First-principles data

BaZnAsF (P4/nmm); PBEsol+D3(BJ); unit cell volume (8 atoms) 160.4 Å³; volume per atom 20.05 Å³